Within PET-OMAD-S (machine-learned potential), the Pt-Sn compound Pt5Sn (space group Cmmm, orthorhombic) is found to have a unit cell volume of 188.3 Å³ and a number of formula units Z of 2.

cubic KTaO3 was studied in LDA, where its unit cell volume equals 61.75 Å³ and its number of atoms in the cell equals 5.

the barium calcium iridium oxide Ba2CaIr3O12 (space group C2/m, monoclinic) was studied in r2SCAN, where its unit cell volume (36 atoms) equals 502.2 Å³.

BaCa2ScO4F (space group I4/mcm, tetragonal) was studied in SevenNet-0 (machine-learned potential), where its unit cell volume (Z = 4) equals 540.7 Å³ and its volume per atom equals 15.02 Å³.

Within PET-OMAD-S (machine-learned potential), the Mg-Ru compound Mg3Ru2 (space group P4132, cubic) is found to have a unit cell volume of 325.9 Å³ and a number of formula units Z of 4.

Cd5Zn2SSe6 (space group R3m, rhombohedral) was studied in PBEsol, where its unit cell volume (hexagonal axes) equals 1089 Å³ and its number of formula units Z equals 3.

the lead tin telluride PbSnTe2 (space group R3m, rhombohedral) was studied in r2SCAN, where its unit cell volume (hexagonal axes) equals 406.8 Å³ and its number of formula units Z equals 3.

Mo2NbCN2 (space group P3m1) was studied in optB86b-vdW, where its unit cell volume equals 62.71 Å³, its number of atoms in the cell equals 6 and its volume per atom equals 10.45 Å³.

YBS3 (space group C2/m, monoclinic) was studied in LDA, where its unit cell volume equals 342.2 Å³ and its number of atoms in the cell equals 20.

Within AM05, the lanthanum indium germanide La2In3Ge (space group Pmm2, orthorhombic) is found to have a unit cell volume (Z = 1) of 159.7 Å³.

Within r2SCAN+U, BaSrTh2V4O12 (space group Pm, monoclinic) is found to have a unit cell volume of 246.0 Å³ and a number of formula units Z of 1.

CoSi4 (space group I41/amd) was studied in r2SCAN, where its unit cell volume (20 atoms) equals 277.8 Å³ and its volume per atom equals 13.89 Å³.